Computed values

We ran r2SCAN+rVV10 with HSE06 band edges on interstitial O in PtO2 (P63mc) (in equilibrium with the phases into which the crystal would decompose) (remark: further charges may be stable) and found that its E_form (EF at midgap) is 2.29 eV.

We ran r2SCAN+rVV10 with HSE06 band edges on Mg on Ga's site in Ga7AlSb8 (F-43m) (site 24g at 0.0 0.25 0.25, in the growth that favours it most) and found that its E_form (EF at midgap) is 0.36 eV.

When Tm at the Cs position in anti-CdCl2-type Cs2O (R-3m) (Δμ at the growth limit of lowest defect ΔHf) is calculated with r2SCAN+rVV10 with HSE06 band edges (remark: further charges may be stable), the E_form (EF at midgap) is 0.60 eV.

We ran r2SCAN with HSE06 band edges on Mg on In's site in CuZn3InS5 (P1) (site 1a at 0.5 0.06 0.8, in the growth that favours it most) and found that its E_form (EF at midgap) is 0.05 eV.

We ran r2SCAN+rVV10 with HSE06 band edges on a Ba interstitial in rocksalt BaTe (Δμ at the growth limit of lowest defect ΔHf) (remark: further charges may be stable) and found that its E_form (EF at midgap) is 1.16 eV.

We ran r2SCAN with HSE06 band edges on W at the Sb position in AgCu2SbS4 (I-42m) (Δμ at the growth limit of lowest defect ΔHf) and found that its E_form (EF at midgap) is 0.76 eV.

We ran r2SCAN with HSE06 band edges on Cl at the O position in SrLa2O4 (Fd-3m) (Δμ at the growth limit of lowest defect ΔHf) (remark: further charges may be stable) and found that its E_form (EF at midgap) is -0.86 eV.

When interstitial F in BaSr3F8 (Pm-3m) (in the growth that favours it most) is calculated with r2SCAN with HSE06 band edges, the E_form (EF at midgap) is -1.20 eV.

When Er on Y's site in YAG (Y3Al5O12) (Ia-3d) (in the growth that favours it most) is calculated with r2SCAN with HSE06 band edges, the E_form (EF at midgap) is 0.11 eV.

We ran r2SCAN with HSE06 band edges on N on O's site in YCuW2O8 (P-1) (site 2i at 0.46 0.3 0.52, in the growth that favours it most) (remark: further charges may be stable) and found that its E_form (EF at midgap) is 2.52 eV.

When Br at the I position in Tc3Se4I (P21/c) (Δμ at the growth limit of lowest defect ΔHf) is calculated with r2SCAN+rVV10 with HSE06 band edges (remark: Its formation energy is below zero at every Fermi level, so either the crystal takes up this defect in bulk, or a competing phase that would limit it isn't listed), the E_form (EF at midgap) is -0.35 eV.

When Te vacancy in RhTe6I3 (R-3c) (in equilibrium with the phases into which the crystal would decompose) is calculated with r2SCAN+rVV10 with HSE06 band edges (remark: further charges may be stable), the E_form (EF at midgap) is 1.16 eV.

When Y at the Sr position in SrCrO4 (I41/a) (Δμ at the growth limit of lowest defect ΔHf) is calculated with r2SCAN with HSE06 band edges (remark: further charges may be stable), the E_form (EF at midgap) is -0.46 eV.

When Zr on the Ba site in BaZrO3 (I4/mcm) (Δμ at the growth limit of lowest defect ΔHf) is calculated with r2SCAN with HSE06 band edges (remark: further charges may be stable), the E_form (EF at midgap) is -0.80 eV.

We ran r2SCAN+rVV10 with HSE06 band edges on Sn at the Bi position in Bi2O2Se (C2/c) (Δμ at the growth limit of lowest defect ΔHf) and found that its E_form (EF at midgap) is 1.45 eV.

We ran r2SCAN with HSE06 band edges on Mg on Al's site in Ca2Al2Sn2O9 (Pbcn) (in the growth that favours it most) and found that its E_form (EF at midgap) is 1.43 eV.

We ran r2SCAN+rVV10 with HSE06 band edges on F at the S position in La3SbS6 (Cmc21) (8b site (0.16, 0.02, 0.29), under growth conditions most favorable to the defect) (remark: further charges may be stable) and found that its E_form (EF at midgap) is 1.18 eV.

When Nb at the Hf position in HfSnS3 (Pnma) (Δμ at the growth limit of lowest defect ΔHf) is calculated with r2SCAN+rVV10 with HSE06 band edges, the E_form (EF at midgap) is 0.96 eV.

We ran r2SCAN with HSE06 band edges on an interstitial H atom in Cu6Hg3As4S12 (R3) (Δμ at the growth limit of lowest defect ΔHf) (remark: further charges may be stable) and found that its E_form (EF at midgap) is 1.51 eV.

We ran r2SCAN with HSE06 band edges on N on O's site in InGa3O6 (P-1) (site 2i at 0.46 0.35 0.93, in the growth that favours it most) and found that its E_form (EF at midgap) is 2.89 eV.

We ran r2SCAN+rVV10 with HSE06 band edges on a Sn monovacancy in kesterite Ag2ZnSnTe4 (Δμ at the growth limit of lowest defect ΔHf) (remark: further charges may be stable) and found that its E_form (EF at midgap) is 2.00 eV.

We ran r2SCAN with HSE06 band edges on a Zn interstitial in schafarzikite-type ZnSb2O4 (Δμ at the growth limit of lowest defect ΔHf) (remark: further charges may be stable) and found that its E_form (EF at midgap) is 2.81 eV.

We ran r2SCAN with HSE06 band edges on Mg at the Al position in AgAl3As2Se2 (P-4m2) (2f (0.5, 0.5, 0.26), growth limit minimizing the defect's ΔHf) and found that its E_form (EF at midgap) is 0.75 eV.

We ran r2SCAN with HSE06 band edges on Li at the Zn position in zinkosite (ZnSO4) (Δμ at the growth limit of lowest defect ΔHf) (remark: further charges may be stable; By its imaginary polar vibration the perfect crystal would distort at 0 K, and these numbers are for the undistorted form) and found that its E_form (EF at midgap) is -0.67 eV.